At the PET-MAD, by classical dynamics level, AlPt2Sc (space group P63/mmc) (temperature: 1600) shows a mean αL (300–1600 K) from uMLIP molecular dynamics of 14.0 ppm/K.